{"formula": "Cl₃HgTl", "sg": "Pm-3m, No. 221", "xc": "r2SCAN+rVV10", "magnetic moment per formula unit [μB]": 0.00}
{"formula": "HMo₄N₂", "sg": "R3m, No. 160", "xc": "GGA-PBEsol", "magnetic moment per formula unit [μB]": 0.00}
{"formula": "Cd₃V", "sg": "Pm-3m, No. 221", "xc": "HSE", "remark": "another spin order may be lower", "magnetic moment per formula unit [μB]": 3.45}
{"formula": "spinel cobalt ferrite", "sg": "Fd-3m, No. 227", "xc": "r2SCAN+rVV10", "magnetic moment per formula unit [μB]": 6.8}
{"formula": "MnFeCo6", "sg": "P4/mmm", "xc": "GGA-PBEsol", "magnetic moment per formula unit [μB]": 14.52}
{"formula": "GeIr₂Si", "sg": "Pmn2₁, No. 31", "xc": "r²SCAN", "magnetic moment per formula unit [μB]": 0.00}
{"formula": "Hg₆IMg₇MoTe₁₃", "sg": "R3, No. 146", "xc": "r2SCAN+rVV10", "magnetic moment per formula unit [μB]": 0.00}
{"formula": "Sr2YCrO5", "sg": "P-421m", "xc": "r2SCAN+U", "magnetic moment per formula unit [μB]": 0.00}
{"formula": "Br₉Cs₃LiPu₂", "sg": "P-3m1, No. 164", "xc": "r2SCAN+rVV10", "magnetic moment per formula unit [μB]": 11.00}
{"formula": "CaCdInY", "sg": "F-43m, No. 216", "xc": "GGA-PBEsol", "magnetic moment per formula unit [μB]": 0.00}
{"formula": "Be₂HgTe₄Zn", "sg": "I-4, No. 82", "xc": "r2SCAN+rVV10", "magnetic moment per formula unit [μB]": 0.00}
{"formula": "VZn₃", "sg": "P6₃/mmc, No. 194", "xc": "DFT-LDA", "remark": "another spin order may be lower", "magnetic moment per formula unit [μB]": 0.61}
{"formula": "Nb₂NiOs₅", "sg": "I4/mmm, No. 139", "xc": "r²SCAN", "magnetic moment per formula unit [μB]": 0.00}
{"formula": "N₆Pb₂Sc₄Ta₃", "sg": "R3m, No. 160", "xc": "r²SCAN", "magnetic moment per formula unit [μB]": 0.00}
{"formula": "Ba2PtGe3", "sg": "Fmmm", "xc": "r²SCAN", "magnetic moment per formula unit [μB]": 0.00}
{"formula": "Ca₂IrSr", "sg": "Pnma, No. 62", "xc": "r²SCAN", "magnetic moment per formula unit [μB]": 0.00}